DFT results

compound  space group  system  theory  result
barium oxide (100) [Fm3̄m]/Ba₃As₂O₈(011̄2) [R3̄m] junction  -  -  r²SCAN+rVV10  interfacial work of separation 0.586 J/m²; minimum atom–atom distance between film and substrate 2.50 Å; interface dipole Δ -0.330 eV
monoclinic PdSnTe₃ (palladium tin telluride)  #11  -  r²SCAN+rVV10  EFG tensor eigenvalue V_zz for Pd 1.88 ×10²¹ V/m²; asymmetry parameter of the electric field gradient at Pd 0.33; magnitude of e²qQ/h at the Pd site 30.1 MHz; highest Pd NQR frequency 8.84 MHz; EFG tensor eigenvalue V_zz for Sn 3.56 ×10²¹ V/m²; asymmetry parameter of the electric field gradient at Sn 0.60
monoclinic Ba₂Zr₃S₈ (barium zirconium sulfide)  #12  -  r²SCAN+rVV10  m_e* (DOS) 2.0 m_0; conduction-band effective DOS at 300 K 7.1e+19 cm^-3; energy distance from the lowest conduction band to the next 0.04 eV; m_h* 1.9 m_0; hole DOS mass m_dh 3.3 m_0; N_V (300 K) 1.5e+20 cm^-3
monoclinic Al₃AsTe₃  #8  -  HSE06+SOC  intrinsic carrier density at 600 K 1.5e+15 cm^-3; intrinsic carrier density at 900 K 1.1e+17 cm^-3
tetragonal intermetallic Ta₃Mo  #129  -  optB88-vdW  density of states N(E) averaged over approximately E_F ± 0.2 eV 1.094 states/eV per atom
Na2Pb3Br8  C2/m  -  r²SCAN+rVV10  elastic stiffness C46 -0.3 GPa
HfCu2Si2  I4/mmm  temperature: 1600  PET-MAD, by classical dynamics at 300 K  linear thermal expansivity at 300 K by molecular dynamics using a universal machine-learned force field 13.0 10⁻⁶/K
tetragonal intermetallic La₂IrPd₃Sn₄  #115  -  DFT-r2SCAN  width of the hyperbolic frequency range 0.00 eV; average interband contribution to Im(ε) in the 800–2500 nm range 31